Computed values

BaZn2V2O8 in R-3, rhombohedral | DFT-r2SCAN | conduction-band effective mass 7.60 m0
La3O3(AsO4) in C2/m, monoclinic | DFT-r2SCAN | conduction-band effective mass 0.68 m0